First-principles data

crystal; symmetry; functional; result
Y2SnF8; C2/m; r2SCAN; "mean Bader charge (Y) 2.42 e; mean Bader charge (Sn) 1.69 e; mean Bader charge (F) -0.82 e"
Mg₂MnSbO₆; P1; r2SCAN+U; "mean Bader charge (Mg) 1.76 e; mean Bader charge (Mn) 1.86 e; mean Bader charge (Sb) 3.03 e; mean Bader charge (O) -1.40 e"